| Compound | Symmetry | System | Method | Result |
|---|---|---|---|---|
| AlGaO3 | Pna21 | (100) slab, 2 O (out of Ga2Al2O3) termination above Ga2Al2O (out of Ga2Al2O3) and 6 O, from the bulk band edges | r2SCAN | surface electron affinity 3.27 eV |
| C22H14O3 | P-1 | - | r2SCAN+rVV10 | electron mass (at 22° from the normal to the ac plane) 5.1 m_e; electron mass (at 5° from c) 16 m_e |
| Ag6Ga8Mg | R-3 | - | r2SCAN | electrons per atom (filled shells, Ag 4d) 9.8; band centre from the Fermi level (filled shells, Ag 4d) -5.29 eV; electrons per atom (filled shells, Ga 4s) 1.2; band centre from the Fermi level (filled shells, Ga 4s) -6.34 eV; electrons per atom (filled shells, Ga 4p) 2.3; band centre from the Fermi level (filled shells, Ga 4p) -3.94 eV |
| Rb4PaO5 | I4 | - | r2SCAN | nearest neighbours (Pa–O) 2.09 Å; nearest neighbours (Rb–O) 2.82 Å |